r2SCAN+rVV10 with HSE06 band edges predicts that monolayer PtO$_2$ stacked on monolayer WSi$_2$N$_4$ (remark: this method failed a lab check: barrier for holes) has a valence-band edge of WSi$_2$N$_4$ above that of PtO$_2$ of 2.527 eV. r2SCAN+rVV10 with HSE06 band edges gives ZrNBr on GeH (remark: this method failed a lab check: barrier for holes) a valence-band edge of GeH above that of ZrNBr of 1.89 eV. r2SCAN+rVV10 with HSE06 band edges predicts that HfNI on PtSTe (remark: this method failed a lab check: barrier for holes) has a valence-band edge of PtSTe above that of HfNI of 0.304 eV. r2SCAN+rVV10 with HSE06 band edges gives monolayer Bi$_2$Te$_2$Se stacked on monolayer PbI$_2$ (remark: this method failed a lab check: barrier for holes) a valence-band edge of PbI$_2$ above that of Bi$_2$Te$_2$Se of -1.16 eV. r2SCAN+rVV10 with HSE06 band edges predicts that Mo0.5W0.5Te2 on WS2 (remark: this method failed a lab check: barrier for holes) has a valence-band edge of WS$_2$ above that of Mo$_{0.5}$W$_{0.5}$Te$_2$ of -0.910 eV. r2SCAN+rVV10 with HSE06 band edges predicts that monolayer HfSeS stacked on monolayer Mo$_{0.75}$W$_{0.25}$Te$_2$ (remark: this method failed a lab check: barrier for holes) has a valence-band edge of Mo$_{0.75}$W$_{0.25}$Te$_2$ above that of HfSeS of 1.06 eV. r2SCAN+rVV10 with HSE06 band edges predicts that PtTeSe on ZrNBr (remark: this method failed a lab check: barrier for holes) has a valence-band edge of ZrNBr above that of PtTeSe of -1.38 eV. r2SCAN+rVV10 with HSE06 band edges gives monolayer MoS$_2$ stacked on monolayer WSi$_2$N$_4$ (remark: this method failed a lab check: barrier for holes) a valence-band edge of WSi$_2$N$_4$ above that of MoS$_2$ of 0.526 eV. r2SCAN+rVV10 with HSE06 band edges predicts that monolayer In2Se3-oct stacked on monolayer MoS$_2$ (remark: this method failed a lab check: barrier for holes) has a valence-band edge of MoS$_2$ above that of In$_2$Se$_3$-oct of 0.567 eV. r2SCAN+rVV10 with HSE06 band edges gives PdS2 on PtTe2 (remark: this method failed a lab check: barrier for holes) a valence-band edge of PtTe$_2$ above that of PdS$_2$ of 1.63 eV. r2SCAN+rVV10 with HSE06 band edges predicts that WSeTe on MoSeTe (remark: this method failed a lab check: barrier for holes) has a valence-band edge of MoSeTe above that of WSeTe of -0.318 eV. r2SCAN+rVV10 with HSE06 band edges predicts that monolayer HfS$_2$ stacked on monolayer PtTeSe (remark: this method failed a lab check: barrier for holes) has a valence-band edge of PtTeSe above that of HfS$_2$ of 1.19 eV. r2SCAN+rVV10 with HSE06 band edges gives monolayer SnSe$_2$ stacked on monolayer HfSeS (remark: this method failed a lab check: barrier for holes) a valence-band edge of HfSeS above that of SnSe$_2$ of 0.368 eV. r2SCAN+rVV10 with HSE06 band edges gives PbFI on Bi2Te2Se (remark: this method failed a lab check: barrier for holes) a valence-band edge of Bi$_2$Te$_2$Se above that of PbFI of 1.356 eV. r2SCAN+rVV10 with HSE06 band edges gives monolayer HfS$_2$ stacked on monolayer phosphorene (remark: this method failed a lab check: barrier for holes) a valence-band edge of phosphorene above that of HfS$_2$ of 1.40 eV. r2SCAN+rVV10 with HSE06 band edges predicts that monolayer CdCl$_2$ stacked on monolayer In2Se3-tet (remark: this method failed a lab check: barrier for holes) has a valence-band edge of In$_2$Se$_3$-tet above that of CdCl$_2$ of 3.43 eV.